With hybrid DFT (HSE06), we obtain for zabuyelite (Li2CO3) (C2/c) a volume of the conventional unit cell (24 atoms) of 234.7 Å³. Calculations on monoclinic Pd8Te2Se (C2/m) with DFT (r2SCAN) yield a volume of the conventional unit cell of 375.3 Å³ and a number of formula units Z of 2. Calculations on hexagonal CaLi5 (P6/mmm) with DFT-PBE yield a volume of the conventional unit cell of 146.1 Å³ and a number of formula units Z of 1. Calculations on trigonal Na2ThSb2 (P-3m1) with r2SCAN+SOC yield a volume of the conventional unit cell (5 atoms) of 158.5 Å³ and a volume per atom of 31.70 Å³. Calculations on tetragonal CaBeSi (P4/nmm) with r2SCAN+rVV10 yield a volume of the conventional unit cell of 108.1 Å³, a number of atoms in the cell of 6 and a volume per atom of 18.02 Å³. Calculations on rhombohedral RbRhS2 (R3m) with rev-vdW-DF2 yield a volume of the conventional unit cell (hexagonal axes, Z = 3) of 252.0 Å³. With PET-OMat-S (machine-learned potential), we obtain for zinc-blende ZnS a volume of the conventional unit cell (8 atoms) of 161.7 Å³ and a volume per atom of 20.21 Å³. Calculations on TiRuO4 (Cmmm) with DFT-PBEsol yield a volume of the conventional unit cell (Z = 2) of 125.4 Å³ and a volume per atom of 10.45 Å³. With r2SCAN+rVV10, we obtain for trigonal Rb2Pb2Ge2O7 (P-3m1) a volume of the conventional unit cell (Z = 1) of 235.4 Å³. Calculations on CuSeO4 (Cmcm) with DFT-PBEsol yield a volume of the conventional unit cell of 286.3 Å³, a number of formula units Z of 4 and a volume per atom of 11.93 Å³. Calculations on orthorhombic K2Cu2TiSe4 (C222) with DFT (r2SCAN) yield a volume of the conventional unit cell of 441.3 Å³ and a number of atoms in the cell of 18. Calculations on tetragonal Ga6Sn (P4/nbm) with DFT (r2SCAN) yield a volume of the conventional unit cell (Z = 2) of 275.4 Å³ and a volume per atom of 19.67 Å³. With rVV10, we obtain for monoclinic BiSbTe2S (P2/m) a volume of the conventional unit cell (10 atoms) of 319.6 Å³. With DFT (r2SCAN), we obtain for tetragonal Ca2SnSiAs4 (I-4) a volume of the conventional unit cell of 428.3 Å³ and a number of atoms in the cell of 16. With DFT (LDA), we obtain for rock-salt BeO a volume of the conventional unit cell (Z = 4) of 45.79 Å³. With DFT (r2SCAN), we obtain for rhombohedral NaGdO2 (R-3m) a volume of the conventional unit cell (hexagonal axes, Z = 3) of 171.3 Å³. With DFT-PBEsol, we obtain for Na3WO4 (I-42m) a volume of the conventional unit cell of 247.4 Å³ and a number of atoms in the cell of 16. With DFT-PBEsol, we obtain for OsPt2Ni (P4/mmm) a volume of the conventional unit cell of 54.64 Å³ and a number of formula units Z of 1. With DFT (r2SCAN), we obtain for orthorhombic Zr4HfO10 (Immm) a volume of the conventional unit cell of 328.4 Å³, a number of formula units Z of 2 and a volume per atom of 10.95 Å³. Calculations on Fe2SiO5 (I41/amd) with r2SCAN+U yield a volume of the conventional unit cell (Z = 4) of 361.3 Å³ and a volume per atom of 11.29 Å³. Calculations on tetragonal Cs2GeCl5I (I4mm) with BEEF-vdW yield a volume of the conventional unit cell of 648.7 Å³ and a number of formula units Z of 2. Calculations on SnBiAsTe (R-3m) with r2SCAN+rVV10 yield a volume of the conventional unit cell (hexagonal axes) of 692.9 Å³ and a number of formula units Z of 6. Calculations on Ga4SbP3 (P-43m) with DFT-PBE yield a volume of the conventional unit cell of 183.6 Å³ and a number of formula units Z of 1. With DFT (r2SCAN), we obtain for trigonal YAl2Si2 (P-3m1) a volume of the conventional unit cell (Z = 1) of 100.1 Å³ and a volume per atom of 20.02 Å³.